Simulation summary

Q: What does DFT (r2SCAN) give for monoclinic CaAsP in Pm, #6 (temperature: 300 K)?
A: The cubic-to-harmonic force ratio in percent at classical thermal displacements is 20, the percentage contribution of four-phonon processes to the scattering of heat-carrying phonons is 5 and the tunnelling contribution as a percentage of thermal conductivity is 3.

Q: What does DFT (r2SCAN) give for orthorhombic intermetallic BaSrMg5Hg5 in Pmmm, #47?
A: The mass per unit volume is 7.209 g cm⁻³, the mean nearest-neighbor separation is 3.014 Å, the unit-cell parameter a is 4.777 Å, the b-axis length is 6.135 Å, the length of lattice vector c is 10.61 Å and the mean first-shell distance at the Hg site is 2.998 Å.

Q: What does DFT (r2SCAN) give for trigonal MnCo3Ge2 (manganese cobalt germanide) in P-3m1, #164?
A: The mass per unit volume is 8.91 g cm⁻³, the E_hull (compound itself excluded from the hull) is 30 meV/atom, the cohesive energy of the solid is 4.37 eV atom⁻¹ and the N(E_F) is 0.28 per eV per atom.

Q: What does DFT (r2SCAN) give for tetragonal intermetallic CoRuRh6 in P4/mmm, #123?
A: The EFG V_zz (Co) is 5.04 ×10²¹ V/m², the cobalt electric field gradient (EFG) asymmetry parameter is 0.00, the magnitude of e²qQ/h at the Co site is 51.2 MHz, the highest nuclear quadrupole resonance frequency of cobalt is 11.0 MHz, the EFG V_zz (Ru) is 0.55 ×10²¹ V/m² and the ruthenium electric field gradient (EFG) asymmetry parameter is 0.00.

Q: What does RPBE give for the (11-20) facet of rhombohedral intermetallic Cu34Ga11Al6 in R3m, #160 (remark: relaxed again to a volume 9% larger than its try's)?
A: The RPBE adsorption energy of O is -0.06 eV, the CO adsorption energy (RPBE) is -0.87 eV and the difference in adsorption energy (O minus CO) calculated with the RPBE functional is 0.81 eV.

Q: What does DFT (r2SCAN) give for the 121Sb Mössbauer effect in cubic ScRhSb (scandium rhodium antimonide) in F-43m, #216?
A: The isomer shift (IS) at the Sb site relative to InSb is 2.05 mm/s and the electric quadrupole interaction parameter eQV_zz for antimony is 0.00 mm/s.

Q: What does r²SCAN+rVV10 give for SmPaSe4 in C2/m (remark: 4f levels left out)?
A: The energy above the ground-state hull is 47 meV/atom and the mass per unit volume is 6.25 g cm⁻³.

Task: estimate the DFT (r2SCAN) result for the (10-11) surface of ScHfSbO6 in P312.
Answer: specific surface energy 1.1 J m⁻²

Task: estimate the DFT (r2SCAN) result for orthorhombic MnSiN2 in Pna21, #33 (temperature: 300 K).
Answer: median free path of the heat carriers 500 nm, thermal-conductivity-weighted median phonon group velocity 4.3 km s⁻¹ and median heat-carrier lifetime 92 ps

Task: estimate the DFT (r2SCAN) result for orthorhombic CsInO2 (cesium indium oxide) in Pna21, #33.
Answer: average Bader volume of Cs 33.6 Å³, average Bader volume of In 15.6 Å³ and average Bader volume of O 18.2 Å³

Task: estimate the DFT (LDA) result for cubic intermetallic LaHg2Cd in Fm-3m, #225 (in the unit cell of LaHg2Tl).
Answer: v_L (polycrystal) 2.680 km s⁻¹, speed of sound (shear waves, polycrystal) 1.196 km s⁻¹ and θ_D from elastic constants 137.3 K

Task: estimate the DFT (r2SCAN) result for Chevrel-phase SnMo6S8.
Answer: mean imaginary part of the interband dielectric function from 800 to 2500 nm 6.2

Task: estimate the DFT (r2SCAN) result for RbLu2CuSe3S in Cmcm.
Answer: effective electron mass in the a direction 0.26 mₑ, effective mass of electrons along the crystallographic b axis 0.98 mₑ and electron effective mass along [001] 1.7 mₑ

Task: estimate the hybrid DFT (HSE06) result for Mg2PbCl6 in P-31m (+1.5% biaxial strain in the (0001) plane).
Answer: unit-cell parameter a 6.594 Å, length of lattice vector c 6.142 Å, mass per unit volume 3.364 g cm⁻³, mean nearest-neighbor separation 2.565 Å, shortest Mg nearest-neighbour distance 2.519 Å and distance from magnesium to the furthest atom in its first coordination sphere 2.519 Å

Q: What does hybrid DFT (HSE06) give for tetragonal intermetallic Mg3Sc2Ru in P4/mmm, #123?
A: The frequency of the lowest Γ-point optical mode (negative values denote imaginary frequencies) is 96.16 cm⁻¹.

Q: What does r²SCAN+rVV10 give for Fr2YInCl6 in Fm-3m?
A: The energy offset between the first and second valence bands is 2.24 eV.

Task: estimate the r²SCAN+rVV10 result for a self-trapped hole polaron in monoclinic Sr3ScP3 (strontium scandium phosphide) in P21/c, #14.
Answer: energy gain upon self-trapping 0.08 eV, level energy relative to the VBM (E − E_VBM) 0.32 eV and lattice deformation energy 0.24 eV

Task: estimate the DFT (r2SCAN) result for CsTaO3 in Cmmm (remark: doubtful).
Answer: harmonic mean of the directional hole effective masses 1.958 mₑ

Q: What does r²SCAN+rVV10 give for orthorhombic Rb3TaTe2Se2 in Fmm2, #42?
A: The normalized first moment of the occupied Te 5p projected density of states about the VBM is -1.13 eV, the number of 4p electrons per selenium atom in filled states is 4.8 and the normalized first moment of the occupied Se 4p projected density of states about the VBM is -1.63 eV.

Q: What does hybrid DFT (HSE06) give for the inner-shell 2p3/2 electrons of Zn atoms in kesterite Cu2ZnGeS4?
A: The E_B referred to the valence-band maximum (VBM) is 1018.71 eV.

Q: What does DFT (r2SCAN) give for tetragonal intermetallic Ti8Cu3Zn in P4/mmm, #123?
A: The shear modulus μ is 61.1 GPa, the Young's modulus of elasticity is 159 GPa, the Poisson ratio (ν) is 0.30, the mass per unit volume is 5.73 g cm⁻³, the bulk modulus of elasticity is 131 GPa and the elastic anisotropy index Aᵁ is 1.6.

Q: What does DFT-PBEsol give for the (10-10) facet of hexagonal PdW2N3 (palladium tungsten nitride) in P-6m2, #187?
A: The specific surface energy is 2.5 J m⁻².

Task: estimate the HSEsol result for tetragonal intermetallic W5Mo3 in P4/mmm, #123 (remark: doubtful).
Answer: DOS near E_F (about ±0.2 eV) 0.377 states/eV per atom

Task: estimate the DFT (r2SCAN) result for fcc NpH2.
Answer: plasma energy ħω_p 2.50 eV and square root of the mean-square Fermi velocity 3.35 ×10⁵ m/s